Simulation summary

We ran r²SCAN+rVV10 on monoclinic Gd2Na2Sb2Se9 (space group C2/m, monoclinic) (remark: the magnetic order is undecided) and found that its maximum atomic magnetic moment μ_max is 7.00 μB, its saturation magnetization is 0.00 T and its energy change from FM to the most stable non-FM ordering is -2 meV per magnetic atom.

When orthorhombic VNa5S4 (space group Pbca, orthorhombic) is calculated with HSE (remark: the magnetic order is undecided), the maximum atomic magnetic moment μ_max is 1.70 μB, the saturation magnetization is 0.10 T and the energy change from FM to the most stable non-FM ordering is 0.0 meV per magnetic atom.